Q: What does r2SCAN+rVV10 with HSE06 band edges give for a film of Ge(110) (Fd-3m) on AlF3(10-14) (R-3c)?
A: The valence-band offset (Ge minus AlF3) is 7.66 eV and the conduction-band offset (Ge minus AlF3) is -2.41 eV.

Q: What does r2SCAN+rVV10 with HSE06 band edges give for a film of Ba2SnO4(001) (I4/mmm) on BN(100) (F-43m)?
A: The valence-band offset (Ba2SnO4 minus BN) is -2.08 eV and the conduction-band offset (Ba2SnO4 minus BN) is -3.45 eV.

Task: estimate the r2SCAN+rVV10 with HSE06 band edges result for a film of AlInAs2(112) (P-4m2) [zincblende (110)] on LaYO3(100) (Pnma).
Answer: valence-band offset (AlInAs2 minus LaYO3) 2.50 eV and conduction-band offset (AlInAs2 minus LaYO3) -2.45 eV

Task: estimate the r2SCAN+rVV10 with HSE06 band edges result for a film of MgO(100) (Fm-3m) on CuBSe2(110) (I-42d).
Answer: valence-band offset (MgO minus CuBSe2) -1.06 eV and conduction-band offset (MgO minus CuBSe2) 3.29 eV

Task: estimate the HSE06 result for F-43m InSb(110) on P-4m2 CdZnTe2(112) [zincblende (110)], fit 2 (remark: not checked against measurements).
Answer: valence-band offset (InSb minus CdZnTe2) 0.71 eV and conduction-band offset (InSb minus CdZnTe2) -0.73 eV

Task: estimate the r2SCAN+rVV10 with HSE06 band edges result for a film of ZnSe(110) (F-43m) on InP(110) (F-43m).
Answer: valence-band offset (ZnSe minus InP) -0.440 eV and conduction-band offset (ZnSe minus InP) 0.519 eV

Q: What does r2SCAN+rVV10 with HSE06 band edges give for a film of BiSe2(100) (C2/m) on As2Se3(010) (P21/c)?
A: The valence-band offset (BiSe2 minus As2Se3) is 0.288 eV and the conduction-band offset (BiSe2 minus As2Se3) is -0.732 eV.

Task: estimate the r2SCAN+rVV10 with HSE06 band edges result for a film of XeF2(101) (I4/mmm) on ZnGa2Se4(001) (I-4).
Answer: valence-band offset (XeF2 minus ZnGa2Se4) -2.36 eV and conduction-band offset (XeF2 minus ZnGa2Se4) -0.91 eV

Q: What does r2SCAN+rVV10 with HSE06 band edges give for a film of ScAl3N4(010) (Cm) [wurtzite (11-20)] on Ta3N5(110) (Cmcm)?
A: The valence-band offset (ScAl3N4 minus Ta3N5) is -0.369 eV and the conduction-band offset (ScAl3N4 minus Ta3N5) is 2.44 eV.

Task: estimate the r2SCAN+rVV10 with HSE06 band edges result for F-43m ZrCoBi(110) on F-43m TiPtSn(110).
Answer: valence-band offset (ZrCoBi minus TiPtSn) -0.54 eV and conduction-band offset (ZrCoBi minus TiPtSn) -0.45 eV

Q: What does r2SCAN+rVV10 with HSE06 band edges give for a film of InTaO4(010) (P2/c) on C(100) (Fd-3m)?
A: The valence-band offset (InTaO4 minus C) is -2.94 eV and the conduction-band offset (InTaO4 minus C) is -2.88 eV.

Task: estimate the r2SCAN+rVV10 with HSE06 band edges result for a film of RuGe(100) (P213) on PbTe(100) (Fm-3m).
Answer: valence-band offset (RuGe minus PbTe) 0.0472 eV and conduction-band offset (RuGe minus PbTe) 0.212 eV

Task: estimate the r2SCAN+rVV10 with HSE06 band edges result for a film of ZnAl2O4(111) (Fd-3m) on PbO(100) (Pbcm).
Answer: valence-band offset (ZnAl2O4 minus PbO) -0.617 eV and conduction-band offset (ZnAl2O4 minus PbO) 2.52 eV

Task: estimate the r2SCAN+rVV10 with HSE06 band edges result for a film of SrS(100) (Fm-3m) on InF3(11-20) (R-3c).
Answer: valence-band offset (SrS minus InF3) 5.28 eV and conduction-band offset (SrS minus InF3) 2.25 eV

Task: estimate the r2SCAN+rVV10 with HSE06 band edges result for Fm-3m SnF3(111) on Pn-3m Cu2O(111).
Answer: valence-band offset (SnF3 minus Cu2O) -2.35 eV and conduction-band offset (SnF3 minus Cu2O) -0.34 eV

Q: What does r2SCAN+rVV10 with HSE06 band edges give for a film of MgSe2(100) (Pa-3) on PbTe(100) (Fm-3m)?
A: The valence-band offset (MgSe2 minus PbTe) is -0.87 eV.

Task: estimate the r2SCAN+rVV10 with HSE06 band edges result for a film of Ba3As2O8(01-12) (R-3m) on CuGaSe2(110) (I-42d).
Answer: valence-band offset (Ba3As2O8 minus CuGaSe2) -3.20 eV and conduction-band offset (Ba3As2O8 minus CuGaSe2) 1.71 eV

Q: What does r2SCAN+rVV10 with HSE06 band edges give for a film of LaN(100) (Fm-3m) on MoS2(0001) (R3m)?
A: The valence-band offset (LaN minus MoS2) is 0.565 eV and the conduction-band offset (LaN minus MoS2) is -0.204 eV.

Q: What does r2SCAN+rVV10 with HSE06 band edges give for a film of NaMgF3(010) (Pnma) on NaAlF4(010) (Cmcm)?
A: The valence-band offset (NaMgF3 minus NaAlF4) is 1.13 eV and the conduction-band offset (NaMgF3 minus NaAlF4) is 1.45 eV.

Task: estimate the r2SCAN+rVV10 with HSE06 band edges result for a film of Ba2TiSi2O8(100) (P4bm) on CaF2(111) (Fm-3m).
Answer: valence-band offset (Ba2TiSi2O8 minus CaF2) 2.02 eV and conduction-band offset (Ba2TiSi2O8 minus CaF2) -1.61 eV

Q: What does r2SCAN+rVV10 with HSE06 band edges give for a film of CaHBr(001) (P4/nmm) on GdGaO3(001) (Pnma) (remark: 4f levels left out)?
A: The valence-band offset (CaHBr minus GdGaO3) is -0.398 eV and the conduction-band offset (CaHBr minus GdGaO3) is -1.07 eV.

Task: estimate the r2SCAN+rVV10 with HSE06 band edges result for a film of BaO(100) (Fm-3m) on BaSrTi2O6(110) (I4mm) [perovskite (100)].
Answer: valence-band offset (BaO minus BaSrTi2O6) 0.13 eV and conduction-band offset (BaO minus BaSrTi2O6) 0.05 eV

Q: What does r2SCAN+rVV10 with HSE06 band edges give for a film of Ga4GeO8(20-1) (C2/m) on SrS2(100) (I4/mcm)?
A: The valence-band offset (Ga4GeO8 minus SrS2) is -3.96 eV and the conduction-band offset (Ga4GeO8 minus SrS2) is -2.08 eV.

Task: estimate the r2SCAN+rVV10 with HSE06 band edges result for P3221 SiO2(01-11) on Aea2 Si2CN4(100).
Answer: valence-band offset (SiO2 minus Si2CN4) -1.99 eV and conduction-band offset (SiO2 minus Si2CN4) 0.105 eV

Task: estimate the r2SCAN+rVV10 with HSE06 band edges result for a film of BaBr2(101) (Pnma) on Si(110) (Fd-3m), lattice match 2.
Answer: valence-band offset (BaBr2 minus Si) -2.54 eV and conduction-band offset (BaBr2 minus Si) 1.54 eV

Task: estimate the r2SCAN+rVV10 with HSE06 band edges result for a film of Ba3As2O8(0001) (R-3m) on SrBiO3(011) (P21/c).
Answer: valence-band offset (Ba3As2O8 minus SrBiO3) -2.52 eV and conduction-band offset (Ba3As2O8 minus SrBiO3) 2.66 eV

Q: What does r2SCAN+rVV10 with HSE06 band edges give for a film of Ag2GeS3(100) (Cmc21) on MgTe2(110) (Pa-3)?
A: The valence-band offset (Ag2GeS3 minus MgTe2) is -0.75 eV and the conduction-band offset (Ag2GeS3 minus MgTe2) is -0.87 eV.

Q: What does r2SCAN+rVV10 with HSE06 band edges give for a film of Cs2O(0001) (R-3m) on SrO2(001) (I4/mmm)?
A: The valence-band offset (Cs2O minus SrO2) is 3.42 eV and the conduction-band offset (Cs2O minus SrO2) is 0.979 eV.

Task: estimate the r2SCAN+rVV10 with HSE06 band edges result for a film of Ba2ZrO4(001) (I4/mmm) on Zn3P2(001) (P42/nmc).
Answer: valence-band offset (Ba2ZrO4 minus Zn3P2) -3.44 eV and conduction-band offset (Ba2ZrO4 minus Zn3P2) -0.000802 eV

Task: estimate the r2SCAN+rVV10 with HSE06 band edges result for a film of KMgF3(100) (Pm-3m) on BN(100) (F-43m).
Answer: valence-band offset (KMgF3 minus BN) -4.87 eV and conduction-band offset (KMgF3 minus BN) -0.861 eV

Task: estimate the r2SCAN+rVV10 with HSE06 band edges result for a film of ZnGa2O4(100) (Fd-3m) on BaTiO3(110) (P4mm), lattice match 3.
Answer: valence-band offset (ZnGa2O4 minus BaTiO3) -0.462 eV and conduction-band offset (ZnGa2O4 minus BaTiO3) 0.672 eV

Q: What does r2SCAN+rVV10 with HSE06 band edges give for F-43m BeTe(100) on P-4m2 InGaAs2(001) [zincblende (100)], fit 4 (remark: not checked against measurements)?
A: The valence-band offset (BeTe minus InGaAs2) is -0.20 eV and the conduction-band offset (BeTe minus InGaAs2) is 1.63 eV.